Calculated properties

Within r2SCAN+rVV10, rhombohedral Al₂O₃(0001) deposited on α-Al(111) (remark: an idealized interface; this method failed its lab check) is found to have a reciprocal of the frozen-ion interface capacitance per unit area of 0.5 m²/F and an EOT adder in the frozen-ion approximation of 0.2 Å.